* CoRh₄ [No. 87]: HSE06 hybrid DFT polycrystalline transverse sound velocity 3.155 km/s, Debye temperature from elastic constants 439.6 K
* Zn2AlNO2 [Cmc21]: DFT (PBEsol) polycrystalline transverse sound velocity 3.509 km/s, Debye temperature from elastic constants 522.5 K
* FeRu₃Al₄ [No. 123]: HSE06 hybrid DFT polycrystalline transverse sound velocity 3.538 km/s, Debye temperature from elastic constants 490.9 K
* LaYCu₂S₂Te₂ [No. 7]: r2SCAN meta-GGA polycrystalline transverse sound velocity 2.273 km/s, Debye temperature from elastic constants 266.4 K
* Rb₂Pb₂S₃ [No. 12]: DFT-LDA polycrystalline transverse sound velocity 1.423 km/s, Debye temperature from elastic constants 151.5 K
* Ba₈Sr₃CaN₄Bi₄ [No. 139]: SevenNet-0 (machine-learned potential) polycrystalline transverse sound velocity 1.826 km/s, Debye temperature from elastic constants 189.0 K
* Co₂NiCu₃ [No. 156]: DFT (PBEsol) polycrystalline transverse sound velocity 2.853 km/s, Debye temperature from elastic constants 430.0 K
* CsCdCuSe2 [Cmme]: DFT (PBEsol) polycrystalline transverse sound velocity 1.311 km/s, Debye temperature from elastic constants 142.8 K